Crystal, Space group, Functional, Remark, Magnetic moment [μ_B/atom]
GdAlO3 perovskite, Pnma, revPBE, in its own antiferromagnetic order, 0.00
CaIr₃, "P3m1, No. 156", DFT (r2SCAN), -, 0.00